Calculated properties

TaNbRu<sub>4</sub>Pt<sub>2</sub> in I4/mmm / PBEsol / unit-cell volume: 232.6 Å³ / number of formula units Z: 2
CaSnSe<sub>2</sub> in R-3m / r²SCAN+rVV10 / unit-cell volume (hexagonal axes): 321.5 Å³ / number of atoms in the cell: 12
ZnGa₂STeSe₂ in No. 1 / PET-OMat-S (machine-learned potential) / unit-cell volume (7 atoms): 181.4 Å³
Ca<sub>3</sub>Rh<sub>6</sub>Sn<sub>5</sub> in Pmmn / r²SCAN / unit-cell volume: 579.0 Å³ / number of formula units Z: 2
YVNi<sub>4</sub> in F-43m / PBEsol (remark: not the ground state) / unit-cell volume (Z = 4): 318.6 Å³
NaCl<sub>2</sub> in I4/mmm / PBEsol / unit-cell volume (12 atoms): 315.3 Å³
SnCSi6 in Pm / LDA / unit-cell volume (8 atoms): 146.1 Å³
cubic PbHfO<sub>3</sub> / PBE (remark: doubtful) / unit-cell volume (Z = 1): 71.71 Å³
SrAl<sub>2</sub>ThO<sub>6</sub> in P4/mmm / r²SCAN / unit-cell volume (Z = 1): 106.9 Å³
Au<sub>2</sub>SnSb in R3m / MACE-MPA-0 (machine-learned potential) / unit-cell volume (hexagonal axes, Z = 3): 294.5 Å³
EuIr<sub>3</sub>P in I4mm / r²SCAN / unit-cell volume (Z = 2): 169.3 Å³
BeZnS<sub>2</sub> in P3m1 / LDA / unit-cell volume: 64.69 Å³ / number of atoms in the cell: 4
HfNb3Co8 in R3m / r²SCAN / unit-cell volume (hexagonal axes, Z = 3): 473.0 Å³
Ca2Co2O5 in Pnma / r²SCAN+U / unit-cell volume (Z = 4): 429.1 Å³
CdHgTe<sub>2</sub> in P4/mmm / r²SCAN+rVV10 / unit-cell volume: 111.2 Å³ / number of formula units Z: 1
Cr<sub>3</sub>Al<sub>2</sub>Ge<sub>4</sub> in Pmmn / r²SCAN / unit-cell volume: 282.2 Å³ / number of formula units Z: 2 / volume per atom: 15.68 Å³
LaRhCuZn in P2/m / r²SCAN+rVV10 / unit-cell volume: 143.7 Å³ / number of atoms in the cell: 8
Ti<sub>3</sub>TaC<sub>2</sub> in R-3m / LDA / unit-cell volume (hexagonal axes): 460.2 Å³ / number of formula units Z: 6
Pt<sub>8</sub>(SO<sub>4</sub>)<sub>7</sub>(SeO<sub>4</sub>) in C2 / HSE06 / unit-cell volume (96 atoms): 1464 Å³ / volume per atom: 15.25 Å³
Fe(SeO<sub>3</sub>)F in P2<sub>1</sub>/c / r²SCAN+U / unit-cell volume: 310.3 Å³ / number of atoms in the cell: 24 / volume per atom: 12.93 Å³
HgGeF<sub>6</sub> in R-3 / PBEsol / unit-cell volume (hexagonal axes, 24 atoms): 331.3 Å³
MgCu2-type ZrFe<sub>2</sub> / optB88-vdW / unit-cell volume (24 atoms): 343.4 Å³ / volume per atom: 14.31 Å³
BaNi in Cmcm / r²SCAN / unit-cell volume: 267.8 Å³ / number of formula units Z: 4 / volume per atom: 33.48 Å³
Ni<sub>23</sub>Ge<sub>6</sub>Te<sub>4</sub> in Amm2 / r²SCAN+rVV10 / unit-cell volume (66 atoms): 852.7 Å³
RbY(TeO<sub>3</sub>)<sub>2</sub> in Pnma / r²SCAN / unit-cell volume (Z = 4): 727.2 Å³
Na3AgS2 in Ibam / SevenNet-l3i5 (machine-learned potential) / unit-cell volume (24 atoms): 569.5 Å³ / volume per atom: 23.73 Å³
GeBiSbSe4 in I-4m2 / SevenNet-0 (machine-learned potential) / unit-cell volume: 392.4 Å³ / number of formula units Z: 2
BaTaS<sub>3</sub> in P6<sub>3</sub>/mmc / PET-OMat-S (machine-learned potential) / unit-cell volume: 243.3 Å³ / number of atoms in the cell: 10
ZrSnTe<sub>4</sub> in Cmc2<sub>1</sub> / r²SCAN+rVV10 / unit-cell volume (24 atoms): 767.8 Å³
MnCo<sub>6</sub>Al<sub>5</sub> in Cmmm / r²SCAN / unit-cell volume: 273.6 Å³ / number of atoms in the cell: 24
NaInO<sub>2</sub> in R-3m / PET-OMat-S (machine-learned potential) / unit-cell volume (hexagonal axes): 154.8 Å³ / number of atoms in the cell: 12
Mg<sub>3</sub>MnScN<sub>4</sub> in Cm / HSE06 / unit-cell volume: 223.9 Å³ / number of atoms in the cell: 18 / volume per atom: 12.44 Å³